{"formula": "CuRhS4Sn", "sg": "#74", "case": "temperature: 600 K", "xc": "r2SCAN", "lattice thermal conductivity [W/(m K)]": 3.4, "isotopically pure lattice thermal conductivity [W/(m K)]": 3.4, "lattice thermal conductivity in 100 nm grains [W/(m K)]": 2.2, "lattice thermal diffusivity [mm²/s]": 1.6, "isochoric heat capacity [MJ/(m³ K)]": 2.15, "heat capacity weighted anharmonic linewidth percent of frequency": 3.1}
{"formula": "AgInTe3Zn", "sg": "#8", "case": "temperature: 300 K", "xc": "r2SCAN+rVV10", "lattice thermal conductivity [W/(m K)]": 2.3, "isotopically pure lattice thermal conductivity [W/(m K)]": 2.3, "lattice thermal conductivity in 100 nm grains [W/(m K)]": 1.4, "lattice thermal diffusivity [mm²/s]": 1.8, "isochoric heat capacity [MJ/(m³ K)]": 1.27, "heat capacity weighted anharmonic linewidth percent of frequency": 2.9}
{"formula": "FeNa3O3", "sg": "#14", "case": "temperature: 300 K", "xc": "r2SCAN+U", "lattice thermal conductivity [W/(m K)]": 2.9, "isotopically pure lattice thermal conductivity [W/(m K)]": 2.9, "lattice thermal conductivity in 100 nm grains [W/(m K)]": 2.4, "lattice thermal diffusivity [mm²/s]": 1.1, "isochoric heat capacity [MJ/(m³ K)]": 2.57, "heat capacity weighted anharmonic linewidth percent of frequency": 3.3}
{"formula": "CuIrS4Si", "sg": "#74", "case": "temperature: 300 K", "xc": "r2SCAN", "lattice thermal conductivity [W/(m K)]": 17, "isotopically pure lattice thermal conductivity [W/(m K)]": 17, "lattice thermal conductivity in 100 nm grains [W/(m K)]": 6.9, "lattice thermal diffusivity [mm²/s]": 8.1, "isochoric heat capacity [MJ/(m³ K)]": 2.13, "heat capacity weighted anharmonic linewidth percent of frequency": 1.1}